BaPt4As6 [C2/c] (at 300 K) was studied in DFT-r2SCAN, where its median mean free path (MFP) of heat-conducting phonons equals 99 nm, its median v<sub>g</sub> of heat-carrying phonons equals 2.1 km s⁻¹ and its median lifetime of heat-carrying phonons equals 39 ps.

Mg2Co3O8 [P63mc] (at 300 K) was studied in r²SCAN+U, where its median mean free path (MFP) of heat-conducting phonons equals 76 nm, its median v<sub>g</sub> of heat-carrying phonons equals 4.2 km s⁻¹ and its median lifetime of heat-carrying phonons equals 15 ps.

Within DFT-r2SCAN, Mg<sub>2</sub>N<sub>3</sub>Ta [C2/c] (300 K) is found to have a median mean free path (MFP) of heat-conducting phonons of 180 nm, a median v<sub>g</sub> of heat-carrying phonons of 3.6 km s⁻¹ and a median lifetime of heat-carrying phonons of 44 ps.

O<sub>9</sub>Sb<sub>3</sub>Y [P2<sub>1</sub>/m] (600 K) was studied in DFT-r2SCAN, where its median mean free path (MFP) of heat-conducting phonons equals 29 nm, its median v<sub>g</sub> of heat-carrying phonons equals 3.3 km s⁻¹ and its median lifetime of heat-carrying phonons equals 7.2 ps.

As<sub>2</sub>Be [C2/c] (600 K) was studied in DFT-r2SCAN, where its median mean free path (MFP) of heat-conducting phonons equals 190 nm, its median v<sub>g</sub> of heat-carrying phonons equals 3.0 km s⁻¹ and its median lifetime of heat-carrying phonons equals 57 ps.

Within DFT-r2SCAN, SrZr(PO4)2 [P-1] (at 600 K) is found to have a median mean free path (MFP) of heat-conducting phonons of 3.9 nm, a median v<sub>g</sub> of heat-carrying phonons of 3.0 km s⁻¹ and a median lifetime of heat-carrying phonons of 1.5 ps.

BaSe<sub>4</sub>TiZn [P4/nbm] (300 K) was studied in r²SCAN+rVV10, where its median mean free path (MFP) of heat-conducting phonons equals 20 nm, its median v<sub>g</sub> of heat-carrying phonons equals 1.7 km s⁻¹ and its median lifetime of heat-carrying phonons equals 12 ps.

Within DFT-r2SCAN, α-cristobalite GeO2 [P41212] (at 600 K) is found to have a median mean free path (MFP) of heat-conducting phonons of 4.8 nm, a median v<sub>g</sub> of heat-carrying phonons of 2.8 km s⁻¹ and a median lifetime of heat-carrying phonons of 1.9 ps.

BiNi2FeO6 [R3] (at 300 K) was studied in r²SCAN+U, where its median mean free path (MFP) of heat-conducting phonons equals 100 nm, its median v<sub>g</sub> of heat-carrying phonons equals 3.1 km s⁻¹ and its median lifetime of heat-carrying phonons equals 26 ps.

Al<sub>5</sub>P<sub>3</sub>Se<sub>3</sub> [Pmm2] (600 K) was studied in DFT-r2SCAN, where its median mean free path (MFP) of heat-conducting phonons equals 29 nm, its median v<sub>g</sub> of heat-carrying phonons equals 2.6 km s⁻¹ and its median lifetime of heat-carrying phonons equals 12 ps.

scheelite-type LuO<sub>4</sub>V (300 K) was studied in DFT-r2SCAN, where its median mean free path (MFP) of heat-conducting phonons equals 33 nm, its median v<sub>g</sub> of heat-carrying phonons equals 2.9 km s⁻¹ and its median lifetime of heat-carrying phonons equals 9.4 ps.

1:2 ordered perovskite Ba<sub>3</sub>MgNb<sub>2</sub>O<sub>9</sub> (300 K) was studied in DFT-r2SCAN, where its median mean free path (MFP) of heat-conducting phonons equals 34 nm, its median v<sub>g</sub> of heat-carrying phonons equals 3.0 km s⁻¹ and its median lifetime of heat-carrying phonons equals 9.9 ps.

BaO<sub>6</sub>RuTe [P312] (600 K) was studied in DFT-r2SCAN, where its median mean free path (MFP) of heat-conducting phonons equals 9.2 nm, its median v<sub>g</sub> of heat-carrying phonons equals 2.5 km s⁻¹ and its median lifetime of heat-carrying phonons equals 4.7 ps.

Nb2FePtSn2 [I-42d] (at 600 K) was studied in DFT-r2SCAN, where its median mean free path (MFP) of heat-conducting phonons equals 37 nm, its median v<sub>g</sub> of heat-carrying phonons equals 2.5 km s⁻¹ and its median lifetime of heat-carrying phonons equals 11 ps.

Within r²SCAN+rVV10, Ag<sub>2</sub>BeSe<sub>4</sub>Sn [I-42m] (300 K) is found to have a median mean free path (MFP) of heat-conducting phonons of 6.1 nm, a median v<sub>g</sub> of heat-carrying phonons of 1.6 km s⁻¹ and a median lifetime of heat-carrying phonons of 3.5 ps.

Within DFT-r2SCAN, O<sub>7</sub>P<sub>2</sub>Sn [P-1] (300 K) is found to have a median mean free path (MFP) of heat-conducting phonons of 15 nm, a median v<sub>g</sub> of heat-carrying phonons of 3.1 km s⁻¹ and a median lifetime of heat-carrying phonons of 4.8 ps.

Within r²SCAN+rVV10, AgDyTe<sub>2</sub> [P-42<sub>1</sub>m] (300 K) is found to have a median mean free path (MFP) of heat-conducting phonons of 31 nm, a median v<sub>g</sub> of heat-carrying phonons of 1.6 km s⁻¹ and a median lifetime of heat-carrying phonons of 18 ps.

Within DFT-r2SCAN, B<sub>3</sub>Ga<sub>2</sub>Li<sub>2</sub>O<sub>9</sub>Rb [P2/c] (600 K) is found to have a median mean free path (MFP) of heat-conducting phonons of 4.1 nm and a median v<sub>g</sub> of heat-carrying phonons of 2.2 km s⁻¹.

In<sub>3</sub>Si<sub>23</sub> [Pm-3n] (300 K) was studied in DFT-r2SCAN, where its median mean free path (MFP) of heat-conducting phonons equals 18 nm, its median v<sub>g</sub> of heat-carrying phonons equals 3.3 km s⁻¹ and its median lifetime of heat-carrying phonons equals 4.6 ps.

Within DFT-r2SCAN, AsFO<sub>4</sub>Zr [C2/m] (300 K) is found to have a median mean free path (MFP) of heat-conducting phonons of 23 nm, a median v<sub>g</sub> of heat-carrying phonons of 3.3 km s⁻¹ and a median lifetime of heat-carrying phonons of 5.7 ps.

TaPd [P4/nmm] (at 600 K) was studied in DFT-r2SCAN, where its median mean free path (MFP) of heat-conducting phonons equals 9.3 nm, its median v<sub>g</sub> of heat-carrying phonons equals 2.0 km s⁻¹ and its median lifetime of heat-carrying phonons equals 4.9 ps.

Within DFT-r2SCAN, CuInMg<sub>2</sub>S<sub>4</sub> [I-42m] (300 K) is found to have a median mean free path (MFP) of heat-conducting phonons of 120 nm, a median v<sub>g</sub> of heat-carrying phonons of 2.6 km s⁻¹ and a median lifetime of heat-carrying phonons of 45 ps.

In2S3 [P61] (at 300 K) was studied in r²SCAN+rVV10, where its median mean free path (MFP) of heat-conducting phonons equals 75 nm, its median v<sub>g</sub> of heat-carrying phonons equals 1.7 km s⁻¹ and its median lifetime of heat-carrying phonons equals 38 ps.

Within DFT-r2SCAN, Ca<sub>2</sub>P<sub>2</sub>S<sub>6</sub> [P2<sub>1</sub>/c] (600 K) is found to have a median mean free path (MFP) of heat-conducting phonons of 7.4 nm, a median v<sub>g</sub> of heat-carrying phonons of 2.7 km s⁻¹ and a median lifetime of heat-carrying phonons of 2.6 ps.